Calculations on N_i in Ga3Ca2 in Fdd2, #43 with r2SCAN yield a N binding energy (one added atom) of 0.44 eV, a partial atomic volume of a single added N atom of 5.4 Å^3 and a change in total magnetic moment of the cell on adding one N atom of 0.00 μ_B.